At the HSE06 + SOC level, holes in Na2UTe2O10 [C2/m] (remark: The holes are so heavy that they may hop rather than move in bands, which the calculation assumes) shows a Seebeck coefficient at 300 K and a carrier concentration of 1e+18 cm⁻³ of 799 μV/K, a Seebeck coefficient at 300 K and a carrier concentration of 1e+19 cm⁻³ of 601 μV/K, a Seebeck coefficient at 300 K and a carrier concentration of 1e+20 cm⁻³ of 403 μV/K and a Seebeck coefficient at 300 K and a carrier concentration of 1e+21 cm⁻³ of 208 μV/K.

At the HSE06 level, perovskite Mn2FeSbO6 shows an electronic dielectric constant of 4.76, an index of refraction of 2.18, a Δn of 0.044, a reflectivity below the band gap of 0.138 and an electronic polarizability αe of 14.4 Å³ per formula unit.

According to r²SCAN with HSE06 band edges, an O dopant on a N site in hexagonal Hf2N2Se [P6_3/mmc, No. 194] (remark: further charges may be stable) has a charge-state transition level (0/+) referenced to the VBM of 1.46 eV and a charge-state transition level (0/+) under the CBM of 0.01 eV.

At the r²SCAN+rVV10 level, orthorhombic CsGd2CuTeS3 [Cmcm, No. 63] shows a volume of 26.6 Å3/atom.

At the r²SCAN+rVV10 shifted to the HSE06 gap level, triclinic ZnIBr2 [P1, No. 1] shows a theoretical absorption onset relative to the band gap of 0.35 eV, an energy at which direct absorption first reaches 10 per micrometre of 3.71 eV, a direct optical absorption coefficient α at λ = 589 nm of 0.00 per μm and an ideal solar cell efficiency for a 0.5 μm thick absorber with direct absorption only of 2.9 %.

At the r2SCAN level, HfTiIn2 [P4/mmm] (remark: metallic, and in good metals electrons carry most of the heat) shows a Pugh's ratio B/G of 1.70, a longitudinal acoustic velocity of 4.35 km s⁻¹, a shear wave velocity of 2.50 km s⁻¹, a Debye-averaged speed of sound of 2.78 km s⁻¹, a Debye temperature (ΘD) of 303 K and a κ_min of 0.70 W/(m K).

At the r²SCAN+U level, monoclinic FrMnMo2O8 [C2/m, No. 12] shows an effective mass of electrons of 28.00 m_e.

According to r²SCAN+U, monoclinic La2NiSnO6 [P2_1/c, No. 14] (absolute temperature 600 K) has a lattice thermal conductivity (kL) of 2.4 W/(m K), a lattice thermal conductivity κ_pure of isotopically pure material of 2.4 W/(m K), a κL at 100 nm grain size of 2.0 W/(m K), a thermal diffusivity of the lattice of 0.81 mm²/s, a ρc_v of 3.02 MJ/(m³ K) and a heat-capacity-weighted phonon–phonon linewidth in per cent of frequency of 5.9.

According to r2SCAN, rhombohedral CaLa3Pt3 [R-3, No. 148] has a La NQCC (absolute value) of 15.5 MHz.

According to HISS, trigonal HfZrVS6 [P312, No. 149] (remark: doubtful: the cells may be in different spin or electronic states, so their differences needn't come from the stated change) has a magnetic moment of 0.13 Bohr magnetons per atom.

At the r2SCAN level, the (100) surface of FeCo [Fd-3m] (ending in FeCo over FeCo) shows a shift of the outer Fe atoms toward the vacuum, relative to the slab midplane of -0.03 angstrom and a shift of the outer Co atoms toward the vacuum, relative to the slab midplane of -0.14 angstrom.

According to AMSET without the carriers' screening of phonons (r²SCAN's bands fitted to HSE06's, with spin-orbit coupling), tetragonal CuBe2AlTe4 [I-42m, No. 121] has an AMSET electron drift mobility at T = 900 K of 44 cm²/Vs, a maximum n-type power factor at 900 K (AMSET) of 48.9 μW/(cm K²), an n-type Seebeck coefficient S (10¹⁹ cm⁻³, 900 K, AMSET) of -472 μV/K, a zT_max (n-type, 900 K, assumed κ_lat) of 1.78, a μe (AMSET, 900 K, second-best axis) of 40 cm²/Vs and a polar optical phonon scattering rate of electrons in the pure crystal at 900 K of 69.0 per ps.

At the r²SCAN+rVV10 level, cubic TmMg(110) deposited on rhombohedral Bi2GeTe4(0001) (remark: this method failed a lab check: work of separation) shows an interface separation energy of 1.79 J/m^2.

According to r²SCAN+rVV10, the (0001) facet of rhombohedral lead hafnium oxide [R-3, No. 148] has an E_vac − E_VBM of 5.03 eV.

At the r²SCAN+rVV10 level, orthorhombic RuI2Br [Ama2, No. 40] shows a Drude plasma energy ħΩ_p of 1.05 eV, a root-mean-square Fermi velocity of 1.71 ×10⁵ m/s, a ρ0 × λ of 77.5 ×10⁻¹⁶ Ω m², a min. plasma freq. of 0.91 eV, a largest principal value of ωp of 1.20 eV and a resistivity–mean free path product along the best axis of 58.8 ×10⁻¹⁶ Ω m².

According to r²SCAN+rVV10, C7H3 glass (mass density 2.146 g cm⁻³) (remark: a learned potential made the glass) has a cv (harmonic, 500 K) of 1.50 kJ/(kg K) and a cv (harmonic, 600 K) of 1.73 kJ/(kg K).